PBEsol gives Sr₃Ag₄Si₂ (C2/m) an electronic DOS in a window of about ±0.2 eV centered on the Fermi energy of 0.489 states/eV per atom. HSE06 gives Nb₅Cd (Cmmm) a θD from the mean sound velocity of 317.3 K. r2SCAN predicts that Y₃Pt₂CuIn₃ (P6̄2m) has an unscreened free-electron (Drude) plasma energy of 4.09 eV, an unscreened plasma energy (minimum over polarisation directions) of 3.16 eV, a lowest plasmon energy of 13.22 eV, a localized surface plasmon resonance quality factor −ε1/ε2 at 633 nm of 0.06, a solar absorptance αs (opaque) of 43 % and a light transmittance τv of a 10 nm layer of 25 %. r2SCAN gives cubic thallium monobromide (Pm3̄m) an electron effective mass m* of 0.22 m_0. Measurements on it find an electron mass of 0.525 m_e (CsCl structure, polaron mass, R point). r2SCAN+rVV10 with HSE06 band edges gives P at the Se position in Ba₂TeSe₂ (I4/mmm) (at the chemical potential limit most favorable to the defect) a formation energy with the Fermi level at midgap of 2.05 eV. r2SCAN+rVV10 gives BaMoO₃(110) [Pm3̄m] grown on CrSb(101̄0) [P6₃/mmc] a shortest interatomic distance across the interface of 1.88 Å and a work function difference (film minus the substrate) of -1.49 eV. r2SCAN predicts that caesium metaphosphate (CsPO₃) (Pnma) has an average partial charge on cesium by Bader partitioning of 0.91 e, an average partial charge on phosphorus by Bader partitioning of 3.85 e and an average partial charge on oxygen by Bader partitioning of -1.59 e. r2SCAN with HSE06 band edges predicts that 8H-zinc monosulfide (P6₃mc) has a p-type pinning energy E_pin(p) − E_VBM of -0.34 eV and an EC − EF at the n-type dopability limit of 0.16 eV. r2SCAN gives SrMg₂Sn₂ (P2₁/m) an unscreened free-electron (Drude) plasma energy of 2.69 eV, an unscreened plasma energy (minimum over polarisation directions) of 0.61 eV, a lowest plasmon energy of 11.62 eV, a solar absorptance αs (opaque) of 48 %, a light transmittance τv of a 10 nm layer of 19 % and a width of the photon-energy range with hyperbolic dispersion of 0.16 eV. PBEsol+DMFT predicts that NiZnC₆N₆ (Fm3̄m) has a largest screened d-shell local moment in the paramagnetic phase of 0.000 μ_B and an instantaneous d-shell moment (maximum over sites) of 1.073 μ_B. r2SCAN gives Pt2NiIn (P4/mmm) a mean atoms-in-molecules (AIM) basin volume for Pt of 18.1 Å3, a mean atoms-in-molecules (AIM) basin volume for Ni of 11.3 Å3 and a mean atoms-in-molecules (AIM) basin volume for In of 13.1 Å3. optB86b-vdW gives CaSbS₂F (P4/nmm) an atomic volume of 20.3 Å^3/atom. r2SCAN and r2SCAN+rVV10 gives C₁₂H₁₆K₂N₁₂O₁₆Zn (C2/m) a highest longitudinal-optic (LO) polar mode frequency of 3490 cm^-1. r2SCAN with the coupling to phonons predicts that Sr₂ZnAl₃ (Cm) has a γ (r2SCAN, with SOC correction if any) of 6.45 mJ/(mol K²). r2SCAN gives La₆CoRhPt₂ (R3) a formation energy per atom of -0.63 eV atom⁻¹. r2SCAN with HSE06 band edges predicts that a vacant Zn site in Mg₂ZnO₃ (P3̄m1) has a double acceptor level (-/2-) above Ev of 1.13 eV and a double acceptor level (-/2-) below Ec of 3.84 eV. r2SCAN predicts that PdAg₆Au₂ (C2/m) has a Vzz(Pd) of -0.62 ×10²¹ V/m², a magnitude of the Pd quadrupole coupling constant of 9.92 MHz and a Pd NQR frequency ν_NQR (highest line) of 2.97 MHz. r2SCAN gives Ca₄AuGa₃ (Pmm2) a single-crystal elastic constant C11 of 44.7 GPa, a single-crystal elastic constant C12 of 33.4 GPa, a single-crystal elastic constant C13 of 31.3 GPa, a single-crystal elastic constant C22 of 83.6 GPa, a single-crystal elastic constant C23 of 30.7 GPa and a single-crystal elastic constant C33 of 70.9 GPa. r2SCAN predicts that NaPr(SeO₄)₂ (P1̄) (absolute temperature 300 K) has a third-order anharmonic force in classically sampled thermal configurations as a percent of the harmonic force of 15 and a percentage contribution of tunneling to thermal conductivity of 31. r2SCAN gives Ba₂AgZn₃Ge₄ (P4̄m2) a 4s orbital population per Ge atom (occupied states) of 1.7, an occupied Ge 4s band centre relative to EF of -8.18 eV, a 4p orbital population per Ge atom (occupied states) of 3.6 and an occupied Ge 4p band centre relative to EF of -2.39 eV. HSE06 + spin-orbit coupling predicts that hole carriers in β-gallium oxide hydroxide (Pmn2₁) has a maximum S²σ/τ at 300 K of 18 ×10¹⁰ W/(m K² s), a maximum S²σ/τ at 600 K of 39 ×10¹⁰ W/(m K² s) and a maximum S²σ/τ at 900 K of 59 ×10¹⁰ W/(m K² s). r2SCAN predicts that ZrMn₆Si₆ (P6/mmm) has an average partial charge on zirconium by Bader partitioning of 1.61 e, an average partial charge on manganese by Bader partitioning of 0.14 e and an average partial charge on silicon by Bader partitioning of -0.41 e. r2SCAN gives Nb6CrRu (I4/mmm) a 4d orbital population per Nb atom (occupied states) of 4.2, an occupied Nb 4d band centre relative to EF of -2.04 eV, a 3d orbital population per Cr atom (occupied states) of 5.2, an occupied Cr 3d band centre relative to EF of -1.36 eV, a 4d orbital population per Ru atom (occupied states) of 7.2 and an occupied Ru 4d band centre relative to EF of -3.05 eV. r2SCAN gives the F–Mg complex (Fᵢ–Mg(In)) in c-diindium trioxide (remark: Mg_In–F_i can rearrange into a lower defect) a double acceptor level (-/2-) above Ev of 0.97 eV. r2SCAN predicts that Ba2SnO3 (P63/mcm) has a formation energy per atom of -2.18 eV atom⁻¹. PBEsol predicts that K₃Bi₃Te₂SSe₃ (Cm) (remark: doubtful) has an average ε∞ of 9.946 and a n∞ (orientational average) of 3.154. r2SCAN+rVV10 gives BaTiN₂ (P4/nmm) a net magnetic moment μ of 0.00 μB/atom. MACE-MPA-0+D3(BJ) (machine-learned potential) predicts that ordered AlAs₀.₈₇₅Sb₀.₁₂₅ (R3) has a B0 of 69 GPa. v2-sregTM predicts that LaWFe (Imma) has an electronic DOS in a window of about ±0.4 eV centered on the Fermi energy of 1.081 states/eV per atom. HSE06 gives AlGeO₃ (P3̄1m) a calculated Eg^dir of 5.04 eV and a calculated band gap with SOC of 5.04 eV. r2SCAN predicts that Cu₂Au₅Ga (I4/mmm) has a calculated band-gap energy of 0.00 eV. r2SCAN+rVV10 shifted to the HSE06 gap predicts that C₁₀H₁₀Br₄Cl₂CuN₂ (C2/c) has a calculated absorption onset energy minus bandgap of 0.02 eV, a direct contribution to the absorption coefficient at 589 nm of 0.00 per μm and a theoretical maximum power conversion efficiency of a 0.5 μm thick solar cell from direct absorption of 10.6 %.